| crystal | space group | case | theory | result |
|---|---|---|---|---|
| Li7N2Cl | R-3m | - | DFT (r2SCAN) | Vzz at the N nucleus 0.76 ×10²¹ V/m²; asymmetry parameter of the electric field gradient at N 0.00; N NQCC (absolute value) 0.377 MHz; highest pure quadrupole resonance frequency of nitrogen 0.283 MHz; Vzz at the Cl nucleus 0.88 ×10²¹ V/m²; asymmetry parameter of the electric field gradient at Cl 0.00 |
| Al₂(HPO₃)₃ | #176 | at 600 K | DFT (r2SCAN) | a-axis lattice thermal conductivity of a single 100 nm grain 1.3 W/m·K; lattice thermal conductivity along the b axis within a single 100 nm grain 1.3 W/m·K; lattice contribution to the thermal conductivity along c within one grain of size 100 nm 4.6 W/m·K |
| Ba2BiNbO6 | C2/m | - | r2SCAN+D3(BJ)-ATM | formation energy per atom -2.73 eV per atom |
| La₂Pd₄InSn₃ | #115 | - | DFT (r2SCAN) | Sn 5p partial density of states at the Fermi level per eV per Sn atom 0.54 |